DFT results

1. tetragonal Al2CTe (#122): DFT (r2SCAN) (remark: signs depend on the cell's orientation) r41^ion -0.58 pm/V, r63^ion -0.50 pm/V
2. Y2O2Te (I4/mmm), Y vacancy, in the growth that favours it most: r2SCAN with HSE06 band edges (remark: further charges may be stable) midgap formation energy 2.22 eV
3. Mn2CoGe (Imm2), dilute Ga solute: DFT (r2SCAN) (remark: it replaces Ge; with a chemical potential of -0.23 eV for the replaced atom) solution energy relative to the elemental solute -0.66 eV
4. anti-CdI2-structured diniobium carbide (01−12) covered by nickel monoaluminide (110): r2SCAN+rVV10 work of separation W_sep 3.10 J/m^2, work of adhesion (capped at twice the metal surface energy) 3.10 J/m^2, equilibrium contact angle 56.7 °, interfacial distance 1.87 Å
5. monoclinic K2Tl3PuO6 (#12): DFT (r2SCAN) E_hull 17 meV/atom, cohesive energy 4.07 eV/atom, density ρ 7.53 g/cm3, ΔHf (incl. SOC) -1.734 eV/atom
6. orthorhombic FeIn2PuO8 (#65): r2SCAN+U hole eff. mass (a direction) 0.74 mₑ, effective mass of holes in the c direction 3.3 mₑ, mh* along b 14 mₑ
7. orthorhombic Ta2NbC3 (#71): DFT (r2SCAN) single-crystal elastic constant C11 619 GPa, single-crystal elastic constant C12 135 GPa, single-crystal elastic constant C13 237 GPa, single-crystal elastic constant C22 728 GPa, single-crystal elastic constant C23 133 GPa, single-crystal elastic constant C33 618 GPa
8. orthorhombic LaAuGa (#44): DFT (r2SCAN) unscreened plasma frequency 2.91 eV, Fermi-surface rms average of vF 4.24 ×10⁵ m/s, ρ·λ 27.9 ×10⁻¹⁶ Ω m², minimum plasma frequency 2.82 eV, maximum plasma frequency 2.99 eV, ρλ product along the best axis 23.5 ×10⁻¹⁶ Ω m²
9. rhombohedral Zn2Fe3RhO8 (#166): r2SCAN+U electric field gradient Vzz at Zn -0.36 ×10²¹ V/m², η of the EFG at Zn 0.00, Zn quadrupolar coupling magnitude 1.07 MHz, max. NQR freq. (Zn) 0.320 MHz, electric field gradient Vzz at Fe -1.16 ×10²¹ V/m², η of the EFG at Fe 0.86
10. tetragonal Sr4Al6MoO16 (#119): DFT (r2SCAN) calculated smallest direct band-gap energy Eg,dir 3.93 eV
11. monoclinic Mg5Ag5Ga2 (#12): DFT (r2SCAN) single-crystal elastic constant C46 8.7 GPa
12. rhombohedral CeAgTeS (#166): r2SCAN+rVV10 density-of-states mass of conduction electrons 5.6 mₑ, effective density of states at the conduction band edge at room temperature 3.3e+20 per cm³, ΔE to next CB (same spin) 0.09 eV, energy separation to the opposite-spin conduction band minimum 0.50 eV, effective hole mass 3.9 mₑ, hole DOS mass mdh 2.9 mₑ
13. orthorhombic YCuHfS4 (#74): r2SCAN + spin-orbit coupling (remark: The undoped crystal's own electrons and holes change the coefficient by 10 μV/K or more up to 10¹⁹ per cm³ at 600 K and up to 10²⁰ at 900 K, and the second set's often at heavier doping and lower temperature too. Those values, of which some even have their sign reversed, hang on the gap, and on giving electrons and holes the same relaxation time. r2SCAN usually makes a gap too narrow. HSE06 gives these bands a gap of 0.99 eV) intrinsic electrical conductivity in the c direction divided by the relaxation time at room temperature 0.0053 ×10¹⁸ per Ω m s, intrinsic electrical conductivity in the c direction divided by the relaxation time at 600 K 0.20 ×10¹⁸ per Ω m s, intrinsic electrical conductivity in the c direction divided by the relaxation time at 900 K 0.85 ×10¹⁸ per Ω m s
14. full-Heusler ScCo2Ga: DFT (r2SCAN) single-crystal elastic constant C11 188 GPa, single-crystal elastic constant C12 65.6 GPa, single-crystal elastic constant C44 92.6 GPa
15. orthorhombic Mn2PdB (#63): DFT (r2SCAN) maximum local magnetic moment 3.24 μB, magnetic polarization J 0.00 T, abs((N_↑ − N_↓)/(N_↑ + N_↓)) at EF 0.00 %, energy of the lowest non-ferromagnetic order relative to the ferromagnetic state -182 meV per magnetic atom
16. cubic Pb3WN4 (#217): hybrid DFT (HSE06) calculated electronic band gap 1.56 eV
17. orthorhombic Ca2MgBi2 (#36): r2SCAN+rVV10 distance between the nearest magnesium and bismuth atoms 2.85 Å, distance between the nearest calcium and bismuth atoms 3.20 Å
18. cubic LiZrPdIn (#216), neutral zirconium antisite on the lithium site (Zr_Li), periodic cell with 32 atoms: mBEEF net magnetic moment of the simulation cell (spin only) 2.999 μB, maximum local spin moment 1.098 μB
19. tetragonal magnesium fluoride (110) on an orthorhombic ruthenium diantimonide (010) substrate: r2SCAN+rVV10 with HSE06 band edges VBO (film − the substrate) -6.35 eV, CBO (film − the substrate) 2.76 eV
20. Ba2Pd2SiGe5 (Amm2), +1.2% shear strain between [010] and [100]: DFT (r2SCAN) frequency of the lowest Γ-point optical mode (negative values denote imaginary frequencies) 80.36 cm^-1
21. rhombohedral PdPtAu2 (#160): DFT (r2SCAN) electric field gradient Vzz at Pd -3.51 ×10²¹ V/m², η of the EFG at Pd 0.00, Pd quadrupolar coupling magnitude 56.1 MHz, max. NQR freq. (Pd) 16.8 MHz
22. AgLiCdSiSe4 (I-4): DFT (PBEsol) (remark: without LO-TO splitting) highest Γ-point phonon frequency 420 cm^-1
23. Pu2Pd2In (P4/mbm), (100) surface, 3.7 Å film: PBEsol+SOC (remark: not the ground state) WF 3.06 eV
24. tetragonal yttrium disilicide (101) on a monoclinic Bi2Se3O10 (100) substrate: r2SCAN+rVV10 (remark: this method failed a lab check: work of separation) work of separation W_sep 1.72 J/m^2
25. cubic NbVWRu (#216): DFT (r2SCAN) calculated band gap including spin-orbit coupling 0.00 eV
26. titanium aluminum carbide 312 MAX phase, phosphorus-on-carbon substitution (P_C), 1-in-16 replacement: mBEEF DOS within ~0.4 eV of EF 0.312 states/eV per atom
27. Na2Mg2RuH8 (Pbam): DFT (r2SCAN) shear modulus G 31.3 GPa, elastic modulus (E) 76.0 GPa, transverse contraction ratio 0.21, density ρ 2.49 g/cm3, incompressibility K 43.2 GPa, elastic anisotropy index Aᵁ 0.39
28. hexagonal Gd3WO6(BO3) (#173): r2SCAN and HSE06 maximum polar-mode LO frequency ωLO 1367 cm^-1
29. tetragonal WPd8 (#139): EAM (force field) frequency of the lowest Γ-point optical mode (negative values denote imaginary frequencies) 99.90 cm^-1
30. amorphous 66.7In2O3–33.3SnO2 (mol%): r2SCAN+rVV10 (remark: a learned potential made the glass) Cahill–Pohl κ_min at room temperature 0.87 W m⁻¹ K⁻¹, high-temperature limit of the Cahill-Pohl minimum thermal conductivity 0.96 W m⁻¹ K⁻¹, longitudinal speed of sound 4.89 km s⁻¹, transverse acoustic velocity 2.41 km s⁻¹
31. hexagonal K2Mo9Se9 (#176), neutral selenium-site vacancy (V_Se), Se-rich conditions: DFT (r2SCAN) defect formation energy 3.08 eV
32. orthorhombic NdP3O9 (neodymium metaphosphate) (#20): DFT (r2SCAN) (remark: 4f moments left out) net magnetic moment μ 0.00 Bohr magnetons per atom